According to r2SCAN + spin-orbit coupling, electrons in Ga2SnO4 (space group Ama2) has a thermopower at 600 K for a doping level of 1e+18 cm⁻³ of -697 μV K⁻¹, a thermopower at 600 K for a doping level of 1e+19 cm⁻³ of -499 μV K⁻¹, a thermopower at 600 K for a doping level of 1e+20 cm⁻³ of -305 μV K⁻¹ and a thermopower at 600 K for a doping level of 1e+21 cm⁻³ of -129 μV K⁻¹. According to anisotropic Eliashberg theory in r2SCAN, GaV4N3 (space group P63/mmc) (spin-orbit: if heavy) has a r2SCAN superconducting critical temperature from the anisotropic Eliashberg equations with any spin–orbit coupling (SOC) correction applied of 4.1 K. At the r2SCAN level, IrAuSn4 (space group P4/mmm) shows a N(EF) with SOC of 0.37 per eV per atom. At the r2SCAN level, Au2NbGa (space group P4/mmm) shows an Au 5d partial density of states at the Fermi level per eV per Au atom of 0.12, a Nb 4d partial density of states at the Fermi level per eV per Nb atom of 0.97, a Ga 4s partial density of states at the Fermi level per eV per Ga atom of 0.14 and a Ga 4p partial density of states at the Fermi level per eV per Ga atom of 0.30. According to r2SCAN+rVV10, Sn3PtS6Se2 (space group P3m1) (remark: without LO-TO splitting) has a highest-frequency Γ mode without LO–TO splitting of 359 cm-1. According to r2SCAN, Cr5Rh (space group Cmmm) has a total magnetic moment per atom of 0.53 μB per atom. According to r2SCAN+rVV10, KP2HS6 (space group C2/c) has an electron effective mass m* of 0.85 mₑ. According to r2SCAN, Ba2Ca6Rh (space group Fm-3m) has a density of states at the Fermi level of 1.05 per eV per atom. At the r2SCAN+U level, a neutral O vacancy in orthorhombic yttrium nickelate (8d site (0.2, 0.55, 0.7), O-rich conditions) shows a formation energy before geometry optimization of 3.20 eV and a change in total magnetization of 2 Bohr magnetons. At the r2SCAN level, ζ-CoZn13 shows a dν/dP of the highest-wavenumber mode of 5.3 cm-1/GPa, a mode Grüneisen parameter of the highest-frequency phonon of 2.03, a smallest Gruneisen parameter of phonon modes at 50 cm-1 and above of 0.4 and an elastic bulk modulus of 102 GPa. According to r2SCAN, Er2UO6 (space group Immm) has an a-axis hole mass mh,a of 0.99 mₑ, a hole effective mass along the b axis of 1.7 mₑ and a mh* (∥ c) of 2.0 mₑ. According to r2SCAN, ZrPt7 (space group I4/mmm) has a NN Pt–Pt separation of 2.79 Å and a first-neighbor distance r(Zr–Pt) of 2.81 Å. At the r2SCAN+rVV10 level, ordered BI2Br (space group Pm) shows an electron effective mass m* of 2.50 mₑ. According to r2SCAN+rVV10, CdMoF6 (space group R-3) (biaxially strained by +0.8% in the (0001) plane) has a volume of 14.1 A^3/atom. According to r2SCAN, Ba8ZnIn2 (space group C2/m) (remark: metallic, and in good metals electrons carry most of the heat) has a B/G ratio of 1.50, a longitudinal wave speed cL of 2.39 km/s, a transverse sound velocity of 1.42 km/s, an average elastic wave velocity vm of 1.57 km/s, a Debye temperature TD of 130 K and a minimum lattice thermal conductivity of 0.23 W/m-K. According to HISS, SnPbSi2CGe3 (space group Cm) has a density of states N(E) averaged over approximately EF ± 0.4 eV of 0.040 states/eV per atom and a mixing energy relative to Sn2Si2CGe3 and Pb2Si2CGe3 in the Cm structure of 16.73 meV atom⁻¹.